Calculated properties

According to r2SCAN+rVV10, La₆BiS₄ (#63) has a shear modulus of 30.4 GPa, a Young's modulus of 79.8 GPa, a Poisson ratio of 0.31, a density of 6.26 g/cm³, a hydrostatic bulk modulus of 70.7 GPa and a universal anisotropy index of 0.70. At the r2SCAN level, CuMnPu₂O₈ (#65) shows a magnetisation of 0.65 T and a spin polarisation at Fermi level of 100 %. At the r2SCAN level, Ra₂AmB₆O₁₂ (#148) shows a nearest neighbours (B–O) of 1.32 Å, a nearest neighbours (Am–O) of 2.52 Å and a nearest neighbours (Ra–O) of 2.87 Å. At the r2SCAN level, Mg3ZnS2Te2 (Pmm2) shows a lowest optical phonon at the zone centre (negative if imaginary) of 45.02 cm⁻¹. At the r2SCAN level, Fr₂NaGaCl₆ (#225) (remark: doubtful) shows a hole mass (harmonic mean over directions) of 1.944 m_e. According to r2SCAN, MnFe₇ (#139) has a plasma frequency of 5.13 eV, a rms Fermi velocity of 4.33 ×10⁵ m/s, a resistivity times mean free path of 10.6 ×10⁻¹⁶ Ω m², a lowest plasma frequency of 5.12 eV, a highest plasma frequency of 5.15 eV and a resistivity times mean free path along best axis of 9.88 ×10⁻¹⁶ Ω m². At the r2SCAN+rVV10 level, cubic TiN(100) on top of monoclinic Cu₂GeS₃(010) shows a shortest distance across of 2.43 Å and an interface dipole of -2.31 eV. At the r2SCAN level, Pt₂TiSi (#63) shows an elastic constant (C11) of 294 GPa, an elastic constant (C12) of 175 GPa, an elastic constant (C13) of 172 GPa, an elastic constant (C22) of 308 GPa, an elastic constant (C23) of 144 GPa and an elastic constant (C33) of 413 GPa. At the PBEsol level, 2H-GaAs (ε_biax = -1.5% in the (11-20) plane) shows a lowest optical phonon at the zone centre (negative if imaginary) of 50.90 cm⁻¹ and a lattice thermal conductivity across the c axis at 300 K of 33.33 W/(m K). When unstrained GaAs (F-43m) is measured, the thermal conductivity is 0.46 W/(cm K), or 46 W/(m K) (300 K). According to r2SCAN, Sc₃Pd₂AuIn₃ (#189) has a resistivity times mean free path along worst axis of 47.7 ×10⁻¹⁶ Ω m². According to r2SCAN, Mn₃Co(0 0 1) surface (#139) (2 Mn termination above Mn and, on the other side, Mn termination above Co) has a mean surface energy of 1.92 J/m² and a mean tensile surface stress averaged over directions of 1.8 N/m. According to r2SCAN, SmNiGe₂ (#63) has a unscreened plasma energy of free electrons of 4.53 eV, a least unscreened plasma energy over polarisations of 3.52 eV, a lowest plasmon of 16.16 eV, a sunlight absorbed by an opaque piece of 45 %, a daylight through a 10 nm film of 28 % and a width of hyperbolic range of 0.00 eV. According to r2SCAN, a defect pair of aluminum incorporated on the zirconium sublattice and tantalum incorporated on the hafnium sublattice in HfZrO₄ (#7) (ordered mixed crystal) (remark: the host may rearrange around Al_Zr–Ta_Hf(+2)) has a transition level above valence band (+2/+1) of -0.17 eV. According to r2SCAN+rVV10, CsCl-type PrHg(110) on top of rhombohedral Ba₃W₂O₉(11-23) has a shortest distance across of 2.32 Å and an interface dipole of 0.44 eV. According to r2SCAN+U, LiMn(CO₃)₂ (#2) (evaluated at temperature T = 300 K) has a lattice thermal conductivity (a) of 7.7 W/(m K), a lattice thermal conductivity (b) of 5.5 W/(m K) and a lattice thermal conductivity (c) of 4.1 W/(m K). According to OFR2, TiRh2Al3 (P4/mmm) has a density of states within about 0.2 eV of the Fermi level of 0.419 states/eV per atom.